DFT results

MoSnS2Se2 in Pm, no. 6 by r2SCAN+rVV10 -> mean bond length between the Mo site and its 6 nearest neighbours 2.500 angstrom